According to LDA, Hf₂ZrTiS₈ [P2/m, monoclinic] has a unit-cell volume of 238.9 Å³ and a number of formula units Z of 1.

According to PBEsol, Ti₅Ir [P4/mmm, tetragonal] has a unit-cell volume of 95.21 Å³ and a number of formula units Z of 1.

At the PBEsol level, Co3Au [Pm-3m] shows a unit-cell volume (Z = 1) of 48.30 Å³.

According to PBEsol, MgIn₂Sb [Cm, monoclinic] has a unit-cell volume of 203.1 Å³ and a number of formula units Z of 2.

At the r2SCAN level, MnRu [Pm-3m, cubic] shows a unit-cell volume (Z = 1) of 26.82 Å³.

According to r2SCAN+D3(BJ), WMo₃SSe₇ [P3m1, trigonal] has a unit-cell volume of 241.7 Å³ and a number of formula units Z of 1.

At the PBE level, HfBe₃B₂ [P6/mmm, hexagonal] shows a unit-cell volume of 54.36 Å³ and a number of formula units Z of 1.

At the MACE-MPA-0 (machine-learned potential) level, NiCo6Ag [P4/mmm] shows a unit-cell volume (8 atoms) of 94.70 Å³.

At the SevenNet-0 (machine-learned potential) level, Sc₄GeSe₃ [P2/c, monoclinic] shows a unit-cell volume of 335.5 Å³ and a number of formula units Z of 2.

According to rev-vdW-DF2, SnMo₃Se₂Te₆ [Cm, monoclinic] has a unit-cell volume of 622.4 Å³, a number of formula units Z of 2 and a volume per atom of 25.93 Å³.

According to r2SCAN+rVV10, Sc₃Co₆CdIn₂ [C2/m, monoclinic] has a unit-cell volume of 345.3 Å³ and a number of formula units Z of 2.

At the r2SCAN level, LaCo₄ [I4/mmm, tetragonal] shows a unit-cell volume (10 atoms) of 159.7 Å³.

According to HSE06+D3, cadmium(II) iodide [R-3m, rhombohedral] has a unit-cell volume (hexagonal axes) of 615.1 Å³ and a number of atoms in the cell of 18.

According to PBEsol, ζ-V₄C₃ has a unit-cell volume (hexagonal axes, 21 atoms) of 200.1 Å³.

According to r2SCAN+rVV10, Rb2PaI8 [C2/m] has a unit-cell volume of 1138 Å³, a number of formula units Z of 2 and a volume per atom of 51.74 Å³.

At the r2SCAN+D4 level, C₄O₂S₄ [P2₁/c, monoclinic] shows a unit-cell volume of 348.2 Å³, a number of atoms in the cell of 20 and a volume per atom of 17.41 Å³.

According to PET-MAD-S 1.6 (machine-learned potential), BaTeF₆ [C2, monoclinic] has a unit-cell volume of 267.9 Å³ and a number of atoms in the cell of 16.

According to r2SCAN, Hg₃BeS₂Se₂ [Cmm2, orthorhombic] has a unit-cell volume (Z = 2) of 388.0 Å³.

At the LDA level, InAlO₃ [R-3, rhombohedral] shows a unit-cell volume (hexagonal axes) of 309.0 Å³ and a number of formula units Z of 6.

According to r2SCAN, Sr7HgTe7 [P4/nmm] has a unit-cell volume of 1113 Å³, a number of formula units Z of 2 and a volume per atom of 37.10 Å³.

At the HISS level, ordered Sn₀.₃Ge₀.₆Si₀.₁ [R3m, rhombohedral] shows a unit-cell volume (hexagonal axes, 30 atoms) of 765.9 Å³.

According to r2SCAN, HfRu2In2 [I4/mmm] has a unit-cell volume of 177.0 Å³, a number of formula units Z of 2 and a volume per atom of 17.70 Å³.

According to optB88-vdW, Mo₂CrS₂Se₄ [P3m1, trigonal] (remark: not the ground state; doubtful) has a unit-cell volume (9 atoms) of 180.2 Å³ and a volume per atom of 20.03 Å³.

According to r2SCAN+rVV10, SrSn₃S₄ [Pm-3m, cubic] has a unit-cell volume of 199.8 Å³ and a number of formula units Z of 1.

At the PBE+D3 level, zincblende indium(III) phosphide [F-43m, cubic] shows a unit-cell volume of 209.7 Å³ and a number of atoms in the cell of 8.

According to r2SCAN, Fe₅CoGa₂ [Pbam, orthorhombic] has a unit-cell volume of 193.1 Å³ and a number of atoms in the cell of 16.

According to RPBE, CdAl [R-3m, rhombohedral] has a unit-cell volume (hexagonal axes, 6 atoms) of 123.3 Å³.

According to r2SCAN+U, CeCrSbO₆ [P-31c, trigonal] has a unit-cell volume (Z = 2) of 225.5 Å³ and a volume per atom of 12.53 Å³.

At the r2SCAN+U level, CrWO₄ [P2₁/c, monoclinic] shows a unit-cell volume (12 atoms) of 128.6 Å³.

According to PBEsol, ordered Ga₀.₅Al₀.₅N [Cm, monoclinic] has a unit-cell volume of 261.9 Å³, a number of atoms in the cell of 24 and a volume per atom of 10.91 Å³.

At the HSE12s level, Sn₂PbSi [P-6m2, hexagonal] shows a unit-cell volume (Z = 2) of 257.2 Å³.

At the LAK level, zincblende gallium(III) arsenide shows a unit-cell volume (Z = 4) of 190.8 Å³.